Calculated properties

When Nb6AgHg3 (Amm2) is calculated with DFT (r2SCAN), the average nearest-neighbor distance around Hg (CN = 14) is 3.143 Å.